Computed values

Task: estimate the a dielectric-dependent hybrid with spin–orbit coupling result for the β-AlxIn1−xGaO3 (x = 0.5)/β-(AlxIn1−x)2O3 (x = 0.75) interface, strained to β-Al1.5In0.5O3 (−201) (remark: this method failed a lab check: barrier for holes).
Answer: valence band step from β-Al1.5In0.5O3 to β-Al0.5In0.5GaO3 0.449 eV

Task: estimate the HSE06 with spin–orbit coupling result for the InxAl1−xSb (x = 0.0625)/HgxCd1−xSe (x = 0.4375) interface, strained to GaSb (110).
Answer: valence band step from Hg0.4375Cd0.5625Se to In0.0625Al0.9375Sb 0.827 eV, theoretical bandgap of In0.0625Al0.9375Sb 1.340 eV and theoretical bandgap of Hg0.4375Cd0.5625Se 0.612 eV

Q: What does a dielectric-dependent hybrid with spin–orbit coupling give for β-Al0.75In0.5Ga0.75O3/β-In0.5Ga1.5O3 on β-Al0.75In0.5Ga0.75O3(010) (remark: this method failed a lab check: barrier for holes)?
A: The valence band step from β-In0.5Ga1.5O3 to β-Al0.75In0.5Ga0.75O3 is -0.029 eV.

Task: estimate the HSE06 with spin–orbit coupling result for the AlxGa1−xN (x = 0.3125)/AlxGa1−xN (x = 0.8125) interface, strained to Al0.8125Ga0.1875N (0001) (remark: this method failed a lab check: barrier for holes).
Answer: valence band step from Al0.8125Ga0.1875N to Al0.3125Ga0.6875N 0.454 eV

Q: What does a dielectric-dependent hybrid with spin–orbit coupling give for the NaTaO3/K0.5Na0.5Ta0.5Sb0.5O3 interface, strained to SrTiO3 (001)?
A: The valence band step from K0.5Na0.5Ta0.5Sb0.5O3 to NaTaO3 is 0.292 eV, the theoretical bandgap of NaTaO3 is 4.452 eV and the theoretical bandgap of K0.5Na0.5Ta0.5Sb0.5O3 is 5.487 eV.

Task: estimate the a dielectric-dependent hybrid with spin–orbit coupling result for the Y0.5Bi0.5Al0.25In0.75O3/KNbO3 interface, strained to KNbO3 (001).
Answer: valence band step from KNbO3 to Y0.5Bi0.5Al0.25In0.75O3 0.672 eV, theoretical bandgap of Y0.5Bi0.5Al0.25In0.75O3 4.057 eV and theoretical bandgap of KNbO3 2.889 eV

Task: estimate the a dielectric-dependent hybrid with spin–orbit coupling result for the β-(AlxGa1−x)2O3 (x = 0.375)/β-Ga2O3 interface, strained to β-Al0.75Ga1.25O3 (010) (remark: this method failed a lab check: barrier for holes).
Answer: valence band step from β-Ga2O3 to β-Al0.75Ga1.25O3 0.032 eV

Q: What does HSE06 with spin–orbit coupling give for the InxAl1−xP (x = 0.5)/In0.125Al0.375Ga0.5As interface, strained to GaAs (110)?
A: The valence band step from In0.125Al0.375Ga0.5As to In0.5Al0.5P is -0.629 eV, the theoretical bandgap of In0.5Al0.5P is 2.168 eV and the theoretical bandgap of In0.125Al0.375Ga0.5As is 1.700 eV.